Simulation summary

TiRhCoGe [R3m] / PBEsol / conventional cell volume (hexagonal axes) 157.3 Å³ / number of atoms in the cell 12
ilmenite-type LiTaO3 / PBEsol / cell volume (hexagonal axes, 30 atoms) 333.1 Å³ / volume per atom 11.10 Å³
Hg3Be2Se4Te [Imm2] / PBEsol / volume of the unit cell (20 atoms) 481.9 Å³ / volume per atom 24.10 Å³
Ba2Nb2O5 [Cmcm] / r2SCAN / volume of the unit cell 2176 Å³ / number of formula units Z 16 / volume per atom 15.11 Å³
MgPbP2 [I-42d] / B3LYP / cell volume 437.2 Å³ / number of atoms in the cell 16
Lu2Co3Ru [P63/mmc] / r2SCAN / unit cell volume 183.8 Å³ / number of atoms in the cell 12
Fe7Cu2 [Fmmm] / r2SCAN / volume of the conventional unit cell 421.6 Å³ / number of atoms in the cell 36 / volume per atom 11.71 Å³
FeCoPt3Ni4 [Cm] / HSE06 / unit cell volume 235.9 Å³ / number of atoms in the cell 18
Cu4VO4 [P-1] / r2SCAN+U / unit-cell volume (Z = 1) 97.65 Å³
half-Heusler YPdSb / r2SCAN / unit cell volume (Z = 4) 284.5 Å³
Sc3Mn3B [Fd-3m] / PBE / unit cell volume (Z = 16) 1847 Å³
Sc2SnC MAX phase / r2SCAN / cell volume V 146.0 Å³ / number of atoms in the cell 8
rock-salt ScN [Fm-3m] / SCAN / volume of the conventional unit cell 90.75 Å³ / number of atoms in the cell 8
ordered Hg0.2Cd0.8O [C2] / r2SCAN / cell volume 546.8 Å³ / number of atoms in the cell 40
Cu / r2SCAN / volume of the unit cell (4 atoms) 45.85 Å³
La2WO5(O2) [Pbca] / r2SCAN+rVV10 / cell volume V 1046 Å³ / number of formula units Z 8
ZnInGa3 [I4mm] / r2SCAN / unit cell volume 194.3 Å³ / number of formula units Z 2
Al2In2PAsSb2 [Amm2] / PBEsol / cell volume V 443.7 Å³ / number of formula units Z 2
CaZrPb2Si2 [Imm2] / PBE / unit-cell volume 308.4 Å³ / number of atoms in the cell 12
Mg4Pd2GaAl [P-6] / PET-MAD-S 1.6 (machine-learned potential) / volume of the unit cell 428.6 Å³ / number of formula units Z 3 / volume per atom 17.86 Å³
CaBeO2 [P3121] / r2SCAN / unit cell volume 125.8 Å³ / number of formula units Z 3
Ru2TiGe [Fm-3m] / r2SCAN / cell volume V 220.3 Å³ / number of atoms in the cell 16 / volume per atom 13.77 Å³
Ba2CaAs2 [Cmc21] / MACE-MPA-0 (machine-learned potential) / volume of the unit cell 734.7 Å³ / number of formula units Z 4 / volume per atom 36.73 Å³
Sc4Zr2Al2SiC [I4/mmm] / r2SCAN / unit cell volume (20 atoms) 419.9 Å³
In4N3P [Pm] / r2SCAN0 / conventional cell volume 139.2 Å³ / number of atoms in the cell 8
PtV2Se7 [C2/m] / r2SCAN+rVV10 / unit cell volume (Z = 4) 829.2 Å³
CsBiS2 [R3m] / r2SCAN / cell volume V (hexagonal axes, Z = 3) 369.1 Å³
ordered In0.5Al0.5N [P3m1] / r2SCAN / cell volume V 103.6 Å³ / number of atoms in the cell 8
BaAgCuTe2 [Pnma] / HSE06+D3 / conventional cell volume (20 atoms) 527.8 Å³ / volume per atom 26.39 Å³
Ca2CoFeO6 [P21/c] / r2SCAN+U / conventional cell volume 214.0 Å³ / number of atoms in the cell 20
KLiMgTe2 [P3m1] / r2SCAN / conventional cell volume 157.9 Å³ / number of atoms in the cell 5
rock-salt AgCl [Fm-3m] / PBE / unit cell volume 176.7 Å³ / number of formula units Z 4